{"compound": "trigonal Ir3SrTe6", "space_group": "P-31m, #162", "method": "r2SCAN meta-GGA", "net moment [μB/formula unit]": 0.00}
{"compound": "monoclinic CdO4Sr2Zn", "space_group": "Cm, #8", "method": "r2SCAN meta-GGA", "net moment [μB/formula unit]": 0.00}